Simulation summary

Compound	Case	Method	Distance from titanium to the furthest atom in its first coordination sphere [angstrom]	Strain along the (100) plane normal [%]
C54 titanium digermanide	(100) in-plane biaxial strain of +1%	DFT-r2SCAN	2.908	-0.452